DFT results

| Crystal | Space group | Method | Remark | Result |
|---|---|---|---|---|
| RbLu(SeO<sub>3</sub>)<sub>2</sub> | P6<sub>3</sub>mc | DFT-r2SCAN | - | hull distance 0.0 meV atom⁻¹; cohesive energy per atom 4.63 eV per atom; density 4.82 g/cm³ |
| Ho<sub>3</sub>NbO<sub>7</sub> | P-1 | DFT-r2SCAN | 4f levels left out | hull distance 14 meV atom⁻¹; density 8.10 g/cm³ |